First-principles data

Compound  Space group  Case  Method  Remark  Result
K2MnGeTe4  I-42m, #121  -  r2SCAN+rVV10  -  mean atomic volume 32.0 Å³/atom
eta-Mn3N2  -  -  r2SCAN+U  -  D_calc 5.61 g cm⁻³; E_hull (compound itself excluded from the hull) -71 meV/atom; DOS(EF) 0.15 per eV per atom
Ge7C  Amm2, #38  under biaxial strain of +0.8% in the (001) plane  PET-MAD-S 1.6 (machine-learned potential)  without LO-TO splitting  highest phonon wavenumber at q = 0 (without LO–TO splitting) 539 cm-1
Ti2Co  Fd-3m, #227  j: 0.0, double counting: fixed, bands: pbesol, kelvin: 600  PBEsol+DMFT at 600 K with J = 0 eV and a fixed double counting  -  percentage of magnetic-ion-derived states at the poorer edge of the DMFT gap Eg, reported as 0 if Eg is zero or set by a wide band 0.00 %
(01-12) ScInSe2 surface  R3m, #160  terminated by a half-occupied layer of In, with Se beneath  r2SCAN+rVV10  -  average surface energy 0.55 J m⁻²; average tensile surface stress (τ11 + τ22)/2 0.4 N/m
Cu2SiS3  Cm  -  r²SCAN  -  mean atomic volume 17.6 Å³/atom
CsKSeO3  P-3m1, #164  -  r²SCAN  -  ab-plane hole mass 26 m_0; hole effective mass along c 1.5 m_0
CoRhAl2  P4/mmm  -  r²SCAN  -  real part of the dielectric function at 633 nm 0.78; imaginary dielectric function ε2(633 nm) 17
Sc2Co3Cu  R-3m  -  r²SCAN  -  C_abs/V of a small sphere in water (400–700 nm) 15 μm²/μm³; C_abs/V of a small sphere in water (700–1350 nm) 4.3 μm²/μm³
Pb2LaTaO6  R-3, #148  -  SOGGA  without LO-TO splitting  highest phonon wavenumber at q = 0 (without LO–TO splitting) 757 cm-1
In2Ga3AlAs6  P21  -  r2SCAN+rVV10  -  mean atomic volume 24.2 Å³/atom
MgSb2Se4  C2/m, #12  -  r2SCAN+rVV10  -  shear modulus G 9.3 GPa; elastic modulus 24.1 GPa; Poisson ratio 0.30; D_calc 4.88 g cm⁻³; bulk modulus (K) 12.6 GPa; universal elastic anisotropy (AU) 13
NiPdIn4  I4/mcm, #140  -  r²SCAN  -  abs(CQ) for Pd 49.4 MHz; highest nuclear quadrupole resonance frequency of palladium 14.8 MHz; principal component of the electric field gradient at the indium site 13.7 ×10²¹ V/m²; In-site field-gradient asymmetry parameter 0.82; abs(CQ) for In 255 MHz; highest nuclear quadrupole resonance frequency of indium 40.1 MHz
ordered ScSe0.25S0.75  Cmmm, #65  -  r2SCAN+rVV10  -  K0 103 GPa
PuPdPH  P-6m2, #187  -  r²SCAN  -  Pd–H nearest-neighbor distance 1.96 angstrom; Pd–P nearest-neighbor distance 2.43 angstrom; Pu–H nearest-neighbor distance 2.43 angstrom
half-Heusler ScRhTe  -  -  r²SCAN  without LO-TO splitting  highest phonon wavenumber at q = 0 (without LO–TO splitting) 224 cm-1